DFT results

## orthorhombic (NH₄)₂FeF₅·H₂O in Pbcn
r2SCAN+U+rVV10 results
ΔE_hull: 0.0 meV/atom
mass per unit volume: 2.07 g/cm³

## orthorhombic alumina in Pbcn
r²SCAN results
ΔE_hull: 101 meV/atom
cohesive energy Ec: 6.35 eV atom⁻¹
mass per unit volume: 4.07 g/cm³
measured: Al2O3 (corundum, R-3c): density 4 g/cm³ (ruby); Al2O3 (phase not stated): cohesive energy 734.05 kcal/mol, or 6.3663 eV per atom (enthalpy of atomisation at 298.15 K)

## monoclinic MoAlO₃ in P2₁/m
r2SCAN+U results
ΔE_hull: 89 meV/atom
mass per unit volume: 4.76 g/cm³

## monoclinic TaCrLa₂N₅ in P2₁
r²SCAN results
ΔE_hull: 96 meV/atom
cohesive energy Ec: 6.13 eV atom⁻¹
mass per unit volume: 7.79 g/cm³
DFT+SOC formation energy: -1.320 eV atom⁻¹

## tetragonal NbMg₃₀CaO₃₂ in P4/mmm
r²SCAN results
ΔE_hull: 69 meV/atom
cohesive energy Ec: 5.25 eV atom⁻¹
mass per unit volume: 3.72 g/cm³

## HoGaO3 in Pnma
r²SCAN results
remark: 4f levels left out
ΔE_hull: 27 meV/atom
mass per unit volume: 8.66 g/cm³

## monoclinic C₁₀H₂₀N₄O₆ in P2₁/c
r2SCAN+rVV10 results
ΔE_hull: 135 meV/atom
cohesive energy Ec: 4.47 eV atom⁻¹
mass per unit volume: 1.50 g/cm³

## trigonal AsSeCl in P3m1
r2SCAN+rVV10 results
ΔE_hull: 30 meV/atom
cohesive energy Ec: 2.81 eV atom⁻¹
mass per unit volume: 4.38 g/cm³

## trigonal CdCa₂Cs₃F₉ in P3̄m1
r²SCAN results
ΔE_hull: 0.0 meV/atom
cohesive energy Ec: 4.42 eV atom⁻¹
mass per unit volume: 4.62 g/cm³

## orthorhombic AuGdRaSe₃ in Cmcm
r2SCAN+rVV10 results
ΔE_hull: 0.0 meV/atom
cohesive energy Ec: 4.69 eV atom⁻¹
mass per unit volume: 8.20 g/cm³
DFT+SOC formation energy: -1.705 eV atom⁻¹

## CsNaMgO2 in C2/c
r²SCAN results
ΔE_hull: 18 meV/atom
cohesive energy Ec: 3.74 eV atom⁻¹
mass per unit volume: 4.21 g/cm³

## Sr2MnMoO6 in C2/c
r2SCAN+U results
ΔE_hull: 0.0 meV/atom
mass per unit volume: 5.47 g/cm³
measured: Sr2MnMoO6 ((NH4)3FeF6 type, Fm-3m): density 5.516 g/cm³ (X-ray density)

## triclinic LuCsP₂S₆ in P1̄
r2SCAN+rVV10 results
ΔE_hull: 0.0 meV/atom
cohesive energy Ec: 4.21 eV atom⁻¹
mass per unit volume: 3.53 g/cm³

## monoclinic ScPtF₇ in P2₁/c
r²SCAN results
ΔE_hull: 0.0 meV/atom
cohesive energy Ec: 4.48 eV atom⁻¹
mass per unit volume: 5.54 g/cm³
DFT+SOC formation energy: -2.732 eV atom⁻¹

## orthorhombic NaI·H₂O in Pmma
r2SCAN+rVV10 results
ΔE_hull: 2 meV/atom
cohesive energy Ec: 3.25 eV atom⁻¹
mass per unit volume: 3.05 g/cm³
DFT+SOC formation energy: -1.226 eV atom⁻¹

## VTc2O8 in C2/m
r2SCAN+rVV10 results
ΔE_hull: 76 meV/atom
cohesive energy Ec: 5.50 eV atom⁻¹
mass per unit volume: 3.90 g/cm³

## orthorhombic CuBiO₃ in Pnma
r²SCAN results
ΔE_hull: 28 meV/atom
cohesive energy Ec: 3.90 eV atom⁻¹
mass per unit volume: 7.38 g/cm³
DFT+SOC formation energy: -0.869 eV atom⁻¹

## trigonal NpAlMgO₆ in P3̄1c
r²SCAN results
ΔE_hull: 140 meV/atom
cohesive energy Ec: 5.77 eV atom⁻¹
mass per unit volume: 6.30 g/cm³
DFT+SOC formation energy: -2.851 eV atom⁻¹

## cubic CaAg₃Li₄F₁₂ in Im3̄
r²SCAN results
ΔE_hull: 5 meV/atom
cohesive energy Ec: 3.88 eV atom⁻¹
mass per unit volume: 4.80 g/cm³

## hexagonal CuBa₂LiP₂ in P6̄m2
r²SCAN results
ΔE_hull: 22 meV/atom
cohesive energy Ec: 3.69 eV atom⁻¹
mass per unit volume: 4.63 g/cm³

## monoclinic WO₅Se in Cc
r²SCAN results
ΔE_hull: 45 meV/atom
cohesive energy Ec: 5.11 eV atom⁻¹
mass per unit volume: 5.83 g/cm³
DFT+SOC formation energy: -1.569 eV atom⁻¹

## trigonal WNaCsF₆ in P3̄1c
r2SCAN+U results
ΔE_hull: 37 meV/atom
mass per unit volume: 4.08 g/cm³

## orthorhombic MnYTlSe₃ in Cmcm
r2SCAN+rVV10 results
ΔE_hull: 34 meV/atom
cohesive energy Ec: 4.39 eV atom⁻¹
mass per unit volume: 6.02 g/cm³
DFT+SOC formation energy: -1.320 eV atom⁻¹

## Cs2Ce2SnSe6 in C2/m
r2SCAN+rVV10 results
ΔE_hull: 75 meV/atom
cohesive energy Ec: 4.26 eV atom⁻¹
mass per unit volume: 4.78 g/cm³
DFT+SOC formation energy: -1.541 eV atom⁻¹